{"compound": "beta-OsP4", "space_group": "P-1", "system": "(001) surface plane, 11.7 Å slab", "method": "optB88-vdW", "surface electron affinity [eV]": 4.90}
{"compound": "Cu2ZnGaTe4", "space_group": "I-4", "system": "+1% axial strain along [100] at fixed cross-section", "method": "SevenNet-l3i5 (machine-learned potential)", "strain energy Es [meV per atom]": 0.638, "tension-positive uniaxial stress [GPa]": 0.726}
{"compound": "HfAgZn4", "space_group": "P4/mmm", "method": "r2SCAN meta-GGA", "bulk elastic modulus [GPa]": 109}
{"compound": "double perovskite LiLa2OsO6", "method": "r2SCAN meta-GGA", "K/μ": 1.86, "longitudinal elastic wave velocity (vl) [km s⁻¹]": 4.90, "shear sound velocity [km s⁻¹]": 2.74, "Debye velocity [km s⁻¹]": 3.05, "Debye characteristic temperature [K]": 392, "minimum lattice thermal conductivity [W m⁻¹ K⁻¹]": 1.1}
{"compound": "NiAl(110) on Ti-ended CaTiO3(010) (orthorhombic perovskite structure)", "method": "r²SCAN+rVV10", "interlayer distance at the interface [Å]": 2.14}
{"compound": "Ba3ZrO5", "space_group": "P4/ncc", "method": "r2SCAN meta-GGA", "formation energy per atom [eV per atom]": -3.12}
{"compound": "SrAu2SiSe4", "space_group": "I222", "method": "AMSET (on HSE06's bands)", "μe in the photodiode [cm²/Vs]": 41.8, "hole drift mobility in the photodiode [cm²/Vs]": 18.4}
{"compound": "ZrAuZn4", "space_group": "P6/mmm", "method": "r2SCAN meta-GGA", "unit-cell edge length a [Å]": 4.294, "cell parameter along the c axis [Å]": 6.001, "crystal density [g/cm³]": 9.527, "average nearest-neighbor distance ⟨dNN⟩ [Å]": 2.619}
{"compound": "CsRhP2S7", "space_group": "C2", "method": "HSE06 hybrid DFT", "calculated minimum direct band gap [eV]": 2.71, "calculated energy gap including spin-orbit interaction [eV]": 2.53}
{"compound": "CaCr6S8", "space_group": "R-3", "method": "r2SCAN meta-GGA", "average Bader charge of Ca [e]": 1.60, "average Bader charge of Cr [e]": 1.18, "average Bader charge of S [e]": -1.08}
{"compound": "PbTe", "space_group": "P63/mmc", "method": "HSE06 hybrid DFT", "unit-cell edge length a [Å]": 4.529, "cell parameter along the c axis [Å]": 7.915, "crystal density [g/cm³]": 7.909, "average nearest-neighbor distance ⟨dNN⟩ [Å]": 3.279, "min. Te–1NN distance [Å]": 3.279, "longest Te–X distance (X = first-shell neighbor) [Å]": 3.279, "lab value": "PbTe (Fm-3m): density = 8.16 g/cm³ (300 K)"}
{"compound": "MgCdS2", "space_group": "R3m", "method": "r2SCAN meta-GGA", "formation energy per atom [eV per atom]": -1.22}